DFT results

* CsIBr2 (space group R-3m): r²SCAN+rVV10 unit cell volume (hexagonal axes, 12 atoms) 460.6 Å³, volume per atom 38.38 Å³
* HfGeTe (space group P4/nmm): r²SCAN volume of the unit cell 128.8 Å³, number of formula units Z 2
* Pd$_2$Cd$_3$ (space group P$\bar{3}$m1): SG4 volume of the conventional unit cell (5 atoms) 96.32 Å³
* CdSb$_2$ (space group Pna2$_1$): r²SCAN+rVV10 unit-cell volume (12 atoms) 424.0 Å³
* ordered InP$_{0.5}$Sb$_{0.5}$ (space group P$\bar{4}$m2): GGA-PBEsol volume of the unit cell (4 atoms) 119.2 Å³
* Cu$_2$Ga$_5$O$_2$N (space group P2$_1$/c): r²SCAN unit cell volume (Z = 8) 1112 Å³
* 1T-platinum disulfide: r²SCAN+rVV10 cell volume (Z = 1) 56.01 Å³, volume per atom 18.67 Å³
* In$_2$BiSb (space group P4mm): GGA-PBEsol volume of the conventional unit cell (4 atoms) 113.6 Å³, volume per atom 28.40 Å³
* In$_3$AlAs$_2$Sb$_2$ (space group Amm2): PET-OMat-S (machine-learned potential) cell volume 1000 Å³, number of formula units Z 4
* Cs$_2$AuInCl$_6$ (space group I4/mmm): r²SCAN+rVV10 cell volume V (20 atoms) 594.8 Å³
* Mn$_3$Ru (space group Cmcm): r²SCAN cell volume 222.1 Å³, number of atoms in the cell 16
* GaNbSi$_2$ (space group P2$_1$): GGA-PBEsol volume of the unit cell 120.2 Å³, number of formula units Z 2
* CaPdO$_3$ (space group R$\bar{3}$): HSE unit cell volume (hexagonal axes) 374.1 Å³, number of atoms in the cell 30
* YPdAuIn (space group F$\bar{4}$3m): GGA-PBEsol unit cell volume (Z = 4) 313.1 Å³, volume per atom 19.57 Å³
* VSnTe$_4$ (space group P2/m): PBE+D3(BJ) unit cell volume (6 atoms) 165.3 Å³, volume per atom 27.55 Å³
* Mg2CdZn2Se5 (space group Imm2): r²SCAN volume of the conventional unit cell 505.6 Å³, number of formula units Z 2
* Be2CoMnO4 (space group I-4): r²SCAN conventional cell volume 145.3 Å³, number of atoms in the cell 16
* Zn$_5$OSe$_4$ (space group I$\bar{4}$m2): r²SCAN volume of the unit cell (Z = 2) 399.8 Å³
* Tl$_2$CdSe$_2$ (space group P$\bar{3}$m1): r²SCAN+rVV10 volume of the unit cell (5 atoms) 140.3 Å³
* ordered Ga$_{0.5}$Sc$_{0.5}$N (space group C2/m): SevenNet-0 (machine-learned potential) cell volume (24 atoms) 258.2 Å³
* BaTi2ZrO6 (space group P4/mmm): r²SCAN unit cell volume 119.3 Å³, number of atoms in the cell 10
* NbS2Cl2 (space group C2/m): PBE0 (remark: it relaxed far from the starting structure) unit cell volume (20 atoms) 523.8 Å³, volume per atom 26.19 Å³
* SrNiHgGa$_2$ (space group P4/mmm): GGA-PBEsol cell volume V 106.1 Å³, number of formula units Z 1
* TiWMoNi (space group F$\bar{4}$3m): MACE-MPA-0 (machine-learned potential) unit cell volume (16 atoms) 234.1 Å³